Calculated properties

At the DFT-r2SCAN level, Ti4SiGeW2C8 in Cm, #8 shows a cell volume of 401.2 Å³, a number of formula units Z of 2 and a volume per atom of 12.54 Å³.
According to DFT-HSE06, La7YHf6 intermetallic in Amm2, #38 has a cell volume of 850.8 Å³ and a number of formula units Z of 2.
At the DFT-r2SCAN level, LiBiGe3Te5 in R3m, #160 shows a cell volume (hexagonal axes, 30 atoms) of 857.7 Å³ and a volume per atom of 28.59 Å³.
At the DFT-r2SCAN level, the chromium manganese cobalt silicide CrMnCoSi in F-43m, #216 (remark: doubtful: the run may have ended in a false, metastable or unconverged electronic or spin state) shows a cell volume (Z = 4) of 197.7 Å³.